Calculated properties

compound	space group	system	theory	remark	result	observed
HgZnS₂	Pmn2₁, orthorhombic	-	r²SCAN shifted to the HSE06 gap	-	computed offset of the absorption onset above the band gap 0.11 eV; direct absorption onset at α = 10 μm⁻¹ 2.95 eV; α at 589 nm (direct transitions only) 5.1 per μm; maximum theoretical PV efficiency for a 0.5-micrometer-thick absorber (direct absorption only) 27.9 %	-
tetragonal W₂B (101) grown on orthorhombic Ba₂ZnSb₂ (110)	-	-	r²SCAN+rVV10	this method failed a lab check: work of separation	separation work 1.79 J/m2	-
monoclinic Ta₂O₅ (110)/cubic SrTiO₃ (100) heterointerface	-	-	r²SCAN+rVV10 with HSE06 band edges	-	ΔEv (Ta₂O₅ relative to SrTiO₃) -0.269 eV; ΔEc (Ta₂O₅ relative to SrTiO₃) 1.08 eV	-
K₂CuNbSe₄	Fddd, orthorhombic	hole transport	r²SCAN + SOC	-	max. power factor/τ (T = 300 K) 12 ×10¹⁰ W/(m K² s); max. power factor/τ (T = 600 K) 26 ×10¹⁰ W/(m K² s); max. power factor/τ (T = 900 K) 34 ×10¹⁰ W/(m K² s)	-
a-In₆Se₉₄	-	-	r²SCAN+rVV10	a learned potential made the glass	gravimetric density 4.408 g/cc; Young modulus 13.709 GPa; mean coordination 2.203; avg. bond length 2.429 angstrom; ΔEf 0.006 eV atom⁻¹	-
Zr₂SnS₅Se	P3m1, trigonal	external pressure of 2 GPa	HSE06+D3(BJ)	-	lowest optical-branch frequency at the BZ center (negative for an imaginary mode) 36.20 cm-1	-
Bi₂MgO₆	P4₂/mnm, tetragonal	start: HSE06	G0W0 from HSE06	-	minimum direct G0W0 band gap (HSE06 starting point) 1.66 eV; G0W0 offset of the lowest direct gap above the band gap (HSE06 starting point) 0.00 eV	optical gap 1.61 eV (diffuse reflectance)
La2Zn2I	P-6m2	-	MACE-MPA-0 (machine-learned potential)	-	lowest optical-branch frequency at the BZ center (negative for an imaginary mode) 65.55 cm-1	-